Calculated properties

We ran r2SCAN shifted to the HSE06 gap on O4SbY (P-1) and found that its n at 589 nm along the indicatrix axis 26° from the crystallographic c axis is 1.94, its refractive index n at 37° from [010] (λ = 589 nm) is 1.97 and its refractive index at 589 nm for light polarized at 15° to a is 1.99.